Computed values

* Hf3ZrO8 (P-1): r2SCAN meta-GGA hole Fröhlich mass 2.8 m₀, Frohlich mass (electron) 1.9 m₀
* Zr4RhBi2 (I4/mcm): r2SCAN meta-GGA dNN(Rh–Rh) 2.67 angstrom, shortest Zr–Rh bond length 2.79 angstrom, shortest Zr–Bi bond length 3.07 angstrom
* Cs2MgH4 (I4/mmm): r2SCAN meta-GGA n(Cs 5p) per atom summed over filled states 6.0, occupied Cs 5p band centre relative to the VBM -7.94 eV, n(H 1s) per atom summed over filled states 1.7, occupied H 1s band centre relative to the VBM -1.20 eV
* ScHfOsAl (F-43m): r2SCAN meta-GGA net magnetic moment μ 0.00 μ_B/atom
* CsNaSnI6 (P312): r2SCAN+rVV10 EFG tensor eigenvalue Vzz for Cs -4.11 ×10²¹ V/m², (Vxx − Vyy)/Vzz at the Cs site 0.00, Cs quadrupolar coupling magnitude 0.341 MHz, Cs NQR frequency ν_NQR (highest line) 0.073 MHz, EFG tensor eigenvalue Vzz for Na 0.165 ×10²¹ V/m², (Vxx − Vyy)/Vzz at the Na site 0.00
* CuAl2Se4 (P-42m): r2SCAN meta-GGA plasma energy 2.52 eV, rms electron group velocity at EF 3.06 ×10⁵ m/s, ρ·λ 25.2 ×10⁻¹⁶ Ω m², ωp,min 1.23 eV, Drude plasma energy (maximum over directions) 2.96 eV, resistivity × MFP along the best axis 19.4 ×10⁻¹⁶ Ω m²
* Ba3Y2O5F2 (I4/mmm): r2SCAN meta-GGA shear modulus 37.8 GPa, Young's modulus 99.6 GPa, Poisson coefficient 0.32, density 5.40 g/cc, K 92.0 GPa, universal anisotropy index A^U 0.38
* ErBi2O4Br (P4/mmm), electron carriers: r2SCAN + SOC thermopower S with 1e+18 carriers/cm³ at 600 K -431 μV/K, thermopower S with 1e+19 carriers/cm³ at 600 K -239 μV/K, thermopower S with 1e+20 carriers/cm³ at 600 K -86 μV/K
* WO(P2O7) (C2/m), substitutional N impurity at the O site, 4i position, fractional coordinates 0.37, 0, 0.19: r2SCAN+rVV10 with HSE06 band edges emission linewidth at 300 K for electron capture by the 0 charge state 0.76 eV
* Sc3Pd7Au2 (P4/mmm), spin-orbit: if heavy: the Boltzmann equation for a metal (r2SCAN, scaled by Ziman's formula, with PBEsol's spin-orbit correction) electrical resistivity due to phonon scattering at 77 K in the Ziman approximation, using r2SCAN with any correction for spin-orbit interaction 0.93 μΩ·cm
* SrCd2Sb2 (P-3m1): r2SCAN+rVV10 isochoric specific heat capacity (298 K) 0.220 kJ/(kg K)
* MgSbF5 (P-1), using the MgAuF5 cell parameters: r2SCANh calculated energy band gap 2.91 eV